CsAlSe3 [Cc], +0.8% biaxial strain in the (001) plane / AM05 / theoretical Eg: 1.69 eV